{"compound": "CaMgPb", "space_group": "Pnma", "method": "DFT (r2SCAN)", "atomic volume [Å³ per atom]": 28}